DFT results

## Zn2VN3 (#36)
r2SCAN results
density: 5.39 g/cc
E_compound − E_competing phases: -126 meV per atom
cohesive energy: 4.24 eV/atom

## CdPt3O6 (#65)
r2SCAN results
hole effective mass along c: 0.29 m_0
effective mass of holes in the b direction: 35 m_0

## Y8PTe4S3 (#166)
r²SCAN+rVV10 results
S-site Vzz: 0.57 ×10²¹ V/m²
EFG asymmetry parameter η at the S site: 0.72
S quadrupolar coupling magnitude: 0.954 MHz
highest S NQR frequency: 0.517 MHz

## smithsonite (ZnCO3), Cu substitutional on Zn
r²SCAN with HSE06 band edges results
ZPL energy for hole capture by the -1 charge state: 3.42 eV
Franck–Condon shift for hole capture at charge -1: 0.95 eV
mean phonon energy ħω for hole capture at q = -1: 89 meV
lower bound on the HR factor for hole capture at charge -1: 10.6
classical hole capture barrier from the configuration coordinate diagram (initial charge -1): 1.61 eV
luminescence band maximum for radiative capture of a hole by the defect with charge -1: 2.47 eV